Calculated properties

| Crystal | Space group | System | Functional | Remark | Result |
|---|---|---|---|---|---|
| Ca₅O₆Sr | C2/m, monoclinic | Fe_Ca center, Wyckoff position 4h (0, 0.17, 0.5) | HSE06 | - | transition level above valence band (+2/+1) 0.37 eV; transition level below conduction band (+2/+1) 4.82 eV; transition level above valence band (+1/0) 2.34 eV; transition level below conduction band (+1/0) 2.85 eV; transition level above valence band (0/-1) 4.74 eV; transition level below conduction band (0/-1) 0.46 eV |
| barium yttrium oxide | Pnma, orthorhombic | F_O center, crystallographic site 4c, frac. coords. [0.38, 0.25, 0.52] | HSE06 | - | transition level above valence band (+1/0) 4.82 eV; transition level below conduction band (+1/0) 0.03 eV |
| anatase titanium(IV) oxide | - | C_O center | HSE06 | further charges may be stable | transition level above valence band (+4/-2) 3.23 eV; transition level below conduction band (+4/-2) 0.43 eV |
| AlGa₂Sb₃ | I4̄m2, tetragonal | Si_Ga center | r²SCAN+rVV10 with HSE06 band edges | - | transition level above valence band (+1/0) 1.09 eV; transition level below conduction band (+1/0) 0.09 eV |
| CaS₄Y₂ | Pnma, orthorhombic | Va_Y center, crystallographic site 4c, frac. coords. [0.39, 0.25, 0.92] | r²SCAN with HSE06 band edges | further charges may be stable | transition level above valence band (+3/+2) 0.16 eV; transition level below conduction band (+3/+2) 2.31 eV; transition level above valence band (+2/+1) 0.34 eV; transition level below conduction band (+2/+1) 2.13 eV; transition level above valence band (+1/-1) 0.96 eV; transition level below conduction band (+1/-1) 1.51 eV |
| CdSe₂Zn | R3m, rhombohedral | Li_Zn center | HSE06 | - | transition level above valence band (0/-1) 0.09 eV; transition level below conduction band (0/-1) 1.64 eV |
| AgCuS | Cmcm | interstitial S | DD-RSH-CAM | further charges may be stable | transition level above valence band (0/-2) 1.18 eV; transition level below conduction band (0/-2) 0.01 eV |
| NaO₂Pr | I4₁/amd, tetragonal | Va_O center | DD-RSH-CAM | further charges may be stable; 4f levels left out | transition level above valence band (+2/+1) 3.72 eV; transition level below conduction band (+2/+1) 2.58 eV; transition level above valence band (+1/0) 4.88 eV; transition level below conduction band (+1/0) 1.42 eV |
| Al₂Ru₃Si₃ | P1̄, triclinic | Mg_Al center, 2i site at (0.05, 0.64, 0.27) | r²SCAN with HSE06 band edges | - | transition level above valence band (0/-1) 0.00 eV; transition level below conduction band (0/-1) 0.60 eV |
| β-gallium sesquioxide | - | Ca_Ga–Va_Ga | r²SCAN | Ca_Ga–v_Ga(-3) may not be converged; Ca_Ga–v_Ga(-4) may not be converged; Ca_Ga–v_Ga can rearrange into a lower defect | transition level above valence band (-3/-4) 1.71 eV |
| amorphous HfSiO4 | - | S on Hf's site, mean over sites | r²SCAN | the same calculation in HSE06 failed its lab check; a learned potential made the glass | transition level above valence band (+2/+1) 2.29 eV; transition level above valence band (+1/0) 0.36 eV; transition level above valence band (0/-1) 3.19 eV; transition level above valence band (+2/0) 1.32 eV |
| B₂BaSe₄ | Cc, monoclinic | Br_Se center, 4a (0.1, 0.22, 0.53) | HSE06 | - | transition level above valence band (+1/0) 2.31 eV; transition level below conduction band (+1/0) 0.62 eV; transition level above valence band (0/-1) 2.82 eV; transition level below conduction band (0/-1) 0.10 eV |